SCAN+rVV10 gives HgBeMg$_2$Te$_4$ (P$\bar{4}$2m, No. 111) a cell volume (Z = 1) of 242.8 Å³ and a volume per atom of 30.35 Å³.
r2SCAN gives stannite Cu2CdSiTe4 (I-42m) a cell volume (Z = 2) of 448.0 Å³.
r2SCAN gives NaLiAuF6 (P-31c) a cell volume (18 atoms) of 229.7 Å³.
r2SCAN+U predicts that Ni2FeSbO6 (R3) has a cell volume (hexagonal axes, Z = 3) of 316.2 Å³ and a volume per atom of 10.54 Å³.
r2SCAN predicts that Cu$_2$Na$_3$RbAs$_2$ (Pm, No. 6) has a cell volume of 188.3 Å³ and a number of atoms in the cell of 8.
HSE06+D3(BJ) gives SnHfTa$_2$Se$_8$ (C2/m, No. 12) a cell volume (24 atoms) of 552.1 Å³.
r2SCAN predicts that BeAs (I4/mmm, No. 139) has a cell volume (8 atoms) of 143.7 Å³ and a volume per atom of 17.96 Å³.
r2SCAN gives LiAuIn4 (P4/nbm) a cell volume (12 atoms) of 259.2 Å³.